First-principles data

Task: estimate the HSE06 result for Ge4TeSe3 in Pmn2_1.
Answer: computed smallest direct band-gap energy Eg,dir 0.94 eV, computed Eg (with SOC) 0.82 eV and computed spin-orbit-corrected direct band-gap energy 0.88 eV

Q: What does r²SCANh give for AgMg2GaS4 in I-42m?
A: The computed smallest direct band-gap energy Eg,dir is 3.40 eV, the computed Eg (with SOC) is 3.28 eV, the crystal density is 3.33 g cm⁻³ and the E_compound − E_competing phases is 12 meV atom⁻¹.

Task: estimate the r²SCAN+U result for MgNiFeO(PO4)2 in Pnma.
Answer: computed smallest direct band-gap energy Eg,dir 0.52 eV

Q: What does HSE06 give for Na15Mg4Al7Sn4O30 in C2?
A: The computed smallest direct band-gap energy Eg,dir is 4.92 eV and the computed Eg (with SOC) is 4.91 eV.

Q: What does HSE06 give for La2MgMnO6 in R-3?
A: The computed smallest direct band-gap energy Eg,dir is 4.22 eV.

Task: estimate the HSE06 result for VF3 (vanadium trifluoride) in C2/c.
Answer: computed smallest direct band-gap energy Eg,dir 2.90 eV

Task: estimate the r²SCAN+U result for HgNiF6 in R-3.
Answer: computed smallest direct band-gap energy Eg,dir 1.94 eV, computed Eg (with SOC) 1.87 eV and computed spin-orbit-corrected direct band-gap energy 1.87 eV

Task: estimate the HSE06 result for Mn2TiS6 in C2/m.
Answer: computed smallest direct band-gap energy Eg,dir 0.82 eV

Q: What does r²SCAN give for LiAgGa2Te4 in I-4?
A: The computed smallest direct band-gap energy Eg,dir is 1.47 eV.

Q: What does HSE06 give for Ca5(BO3)3F in Cm?
A: The computed smallest direct band-gap energy Eg,dir is 6.04 eV.

Q: What does HSE06 give for KNa2AsO4 in I-42m?
A: The computed smallest direct band-gap energy Eg,dir is 5.79 eV and the computed Eg (with SOC) is 5.53 eV.

Q: What does HSE06 give for Be2B2O5 in C2?
A: The computed smallest direct band-gap energy Eg,dir is 8.17 eV.

Q: What does HSE06 give for CsHgBeF6 in C2?
A: The computed smallest direct band-gap energy Eg,dir is 2.06 eV and the computed Eg (with SOC) is 1.94 eV.

Q: What does HSE06 give for Tl3V2F7 in I4/mmm?
A: The computed smallest direct band-gap energy Eg,dir is 1.98 eV and the computed Eg (with SOC) is 1.78 eV.

Task: estimate the HSE06 result for K2SrCd2S4 in C2/m.
Answer: computed smallest direct band-gap energy Eg,dir 2.62 eV and computed Eg (with SOC) 2.62 eV

Task: estimate the HSE06 result for Tl3Ca2OsO6 in C2/m.
Answer: computed smallest direct band-gap energy Eg,dir 1.20 eV

Q: What does HSE06 give for KTaVO5 in C2/c?
A: The computed smallest direct band-gap energy Eg,dir is 2.38 eV and the computed Eg (with SOC) is 2.26 eV.

Q: What does HSE06 give for RbMnMo2O8 in C2/m?
A: The computed smallest direct band-gap energy Eg,dir is 3.36 eV.

Q: What does r²SCANh give for CdAlBiTe in Pmn21?
A: The computed smallest direct band-gap energy Eg,dir is 0.92 eV and the crystal density is 5.94 g cm⁻³.

Q: What does HSE06 give for C15H11NO4S in P-1?
A: The computed smallest direct band-gap energy Eg,dir is 3.63 eV and the computed Eg (with SOC) is 3.56 eV.

Task: estimate the HSE06 result for MnGaCl5 in C2/c.
Answer: computed smallest direct band-gap energy Eg,dir 4.60 eV

Q: What does r²SCAN+U give for SrGdMnGeO6 in P2_1?
A: The computed smallest direct band-gap energy Eg,dir is 1.50 eV.

Task: estimate the r²SCAN result for LiSr2RuN4 in P2_1/m.
Answer: computed smallest direct band-gap energy Eg,dir 0.16 eV

Task: estimate the HSE06 result for FrCeCdTe3 in Cmcm.
Answer: computed smallest direct band-gap energy Eg,dir 2.44 eV